Calculated properties

Rb2HgAuCl6 in C2/m
functional: HSE06
maximum magnitude of the atomic-sphere moment μ(Au): 0.44 μ_B
maximum magnitude of the atomic-sphere moment μ(Cl): 0.10 μ_B

LiVTe₂ in No. 194
functional: PET-OMat-S (machine-learned potential)
arithmetic mean of the Voigt and Reuss shear moduli: 25.78 GPa
aggregate Young's modulus Y (VRH): 63.90 GPa
C11: 73.36 GPa
C12: 23.19 GPa
C13: 25.55 GPa
C33: 72.20 GPa

tetragonal palladium difluoride, (001) surface, 6.9 Å slab
functional: WC
remark: doubtful: it includes the strain energy of another functional's geometry
specific surface energy: 0.75 J/m^2

Cs3AgAl4O8 in P-1, temperature: 300
functional: r2SCAN
κL along c at 300 K (r2SCAN-BTE): 1.50 W/(m K)

Lu₃IrO in No. 167, constrained to the Sc₃IrO lattice
functional: OFR2
theoretical bandgap: 0.00 eV

trigonal potassium germanium fluoride, Ba dopant on a K site (Ba(K)), at the defect's most favorable μ limit
functional: r²SCAN with HSE06 band edges
formation energy in the +1 charge state with the Fermi level at the valence band maximum: -5.29 eV
formation energy in the -1 charge state with the Fermi level at the valence band maximum: 8.89 eV

Sr₃ZnPtO₆ in No. 167, Pt-on-Zn antisite (Pt(Zn))
functional: r²SCAN with HSE06 band edges
unpaired-spin count for q = +2: 0.00
unpaired-spin count for q = +1: 1
unpaired-spin count for q = 0: 0.00
unpaired-spin count for q = -1: 1
unpaired-spin count for q = -2: 0.00

SrMnPoO₆ in No. 149
functional: r2SCAN
basal-plane hole effective mass: 18 m_0
hole effective mass along c: 12 m_0

MgSe2 in C2/m
functional: r²SCAN+rVV10
atomic volume: 24.3 Å^3/atom

Rb2LiAg3F12 in R-3
functional: r2SCAN
energy above the convex hull: 0.0 meV/atom
cohesive energy Ec: 3.15 eV per atom
ρ_calc: 4.40 g/cm3

HfGe2F8 in C2/m
functional: HSE06
theoretical bandgap: 6.09 eV

Gd₃Ni₆Si₂ in No. 229
functional: r2SCAN
magnitude of e²qQ/h at the Ni site: 6.92 MHz
highest zero-field quadrupole resonance frequency of the Ni nuclei: 3.49 MHz
main component Vzz of the EFG tensor at Si: -1.32 ×10²¹ V/m²
asymmetry parameter of the electric field gradient at Si: 0.00

KCu2P in I41/amd
functional: r²SCAN shifted to the HSE06 gap
n(0): 2.95
optical permittivity ε_opt: 8.71
refractive index at a wavelength of 589 nm: 4.29
Δn (long-wavelength limit): 0.267
589 nm birefringence: 0.268
photon energy at which the direct absorption coefficient reaches 1 μm⁻¹: 1.42 eV

LaAu₄Sb in No. 216
functional: r2SCAN
smallest gold–gold separation d_min: 2.84 Å
nearest-neighbour Au–Sb distance: 3.34 Å
nearest-neighbour La–Au distance: 3.34 Å

TlSe-type InGaTe2 in I4/mcm, holes
functional: HSE06+SOC
Seebeck coefficient at 300 K and a carrier concentration of 1e+18 cm⁻³: 77 μV/K
Seebeck coefficient at 300 K and a carrier concentration of 1e+19 cm⁻³: 147 μV/K
Seebeck coefficient at 300 K and a carrier concentration of 1e+20 cm⁻³: 67 μV/K

Mg₂Cd₃S₅ in No. 160, (0001) biaxial strain, ε = +1.5%
functional: PBEsol
static dielectric constant ε0: 8.5

LaNiSi2 in Cmcm, (110) surface, ending in La over Si
functional: r2SCAN
specific surface energy: 1.35 J/m^2

ScIn₃ contact on AlN(0001)
functional: r²SCAN with HSE06 band edges
remark: this method failed its lab check
electron injection barrier: 2.43 eV
hole injection barrier: 3.18 eV

CsLiNpSe₃ in No. 63
functional: r²SCAN+rVV10
theoretical smallest direct gap: 0.86 eV

Cs₂RbCrH₆ in No. 225
functional: r2SCAN
electron DOS effective mass: 1.6 m_0
effective density of states in the conduction band at 300 K: 4.9e+19 per cm³
ΔE to next CB (same spin): 0.05 eV
hole density-of-states effective mass: 40 m_0
effective density of states in the valence band at 300 K: 6.4e+21 per cm³
splitting between the top valence band and the next same-spin band: 0.00 eV

Ag₂CdSnSe₂S₂ in No. 42
functional: r²SCAN+rVV10
occupation n_5p per Sn atom: 2.0
occupation n_4p per Se atom: 4.8
occupied Se 4p band center relative to the valence band maximum: -2.83 eV
occupation n_3p per S atom: 4.9
occupied S 3p band center relative to the valence band maximum: -3.29 eV

Au₂SbS₂ in No. 12, holes
functional: r²SCAN+SOC
remark: The undoped crystal's own electrons and holes change the coefficient by 10 μV/K or more up to 10¹⁸ per cm³ at 600 K and up to 10¹⁹ at 900 K, and the second set's often at heavier doping and lower temperature too. Those values, of which some even have their sign reversed, hang on the gap, and on giving electrons and holes the same relaxation time. r2SCAN usually makes a gap too narrow. HSE06 gives these bands a gap of 1.18 eV
peak relaxation-time-normalized power factor at 300 K with S at least 100 μV K⁻¹ in absolute value: 12 ×10¹⁰ W/(m K² s)

U₃HfZr₂N₆ in No. 12
functional: r2SCAN
formation energy: -1.79 eV per atom

NaTaOCl₄ in No. 12, sheet, 2-layer slab
functional: rev-vdW-DF2
remark: doubtful: the cells may differ in a second way, such as a distortion that only some of them made, so their differences needn't come from the stated change
energy of cleavage: 0.12 J/m^2

BaCaSi in No. 62, holes
functional: HSE06+SOC
Seebeck coefficient at 300 K and a carrier concentration of 1e+18 cm⁻³: 602 μV/K
Seebeck coefficient at 300 K and a carrier concentration of 1e+19 cm⁻³: 403 μV/K
Seebeck coefficient at 300 K and a carrier concentration of 1e+20 cm⁻³: 206 μV/K
Seebeck coefficient at 300 K and a carrier concentration of 1e+21 cm⁻³: 67 μV/K

KBeAs in No. 187
functional: PET-MAD-S 1.6+D3(BJ) (machine-learned potential)
softest optical mode frequency at q = 0 (negative if unstable): 114.8 1/cm
average κL at 300 K: 16.64 W/(m K)
phonon thermal conductivity perpendicular to the c-axis at 300 K: 22.68 W/(m K)
c-axis phonon thermal conductivity κph at T = 300 K: 4.577 W/(m K)
orientation-averaged phonon thermal conductivity at 300 K for isotopically pure material: 17.15 W/(m K)

Nb2Ni2Sn in Cmmm
functional: r2SCAN
CIELAB lightness: 79
a* (CIELAB colour): 0.00
b*: 0.00
colour coordinate C* (CIELAB): 0.00

V5Mo in P-3m1, +2.4% biaxial strain in the (0001) plane, other dimensions held
functional: HSE06
theoretical bandgap: 0.00 eV

NaHF2 in R-3m, holes
functional: HSE06+SOC
Seebeck coefficient at 300 K and a carrier concentration of 1e+18 cm⁻³: 795 μV/K
Seebeck coefficient at 300 K and a carrier concentration of 1e+19 cm⁻³: 597 μV/K
Seebeck coefficient at 300 K and a carrier concentration of 1e+20 cm⁻³: 399 μV/K
Seebeck coefficient at 300 K and a carrier concentration of 1e+21 cm⁻³: 207 μV/K

NOClF4 in I4cm, at 3 GPa
functional: DD-r²SCANH
theoretical bandgap: 5.72 eV

SrCd₂P₂ in No. 164
functional: r2SCAN
shear modulus: 37 GPa
Young's modulus: 92 GPa

CeFeI₆ in No. 162
functional: r²SCAN+SOC
magnetic anisotropy constant K: 0.86 MJ/m³
MCA energy: 1.7 meV per magnetic atom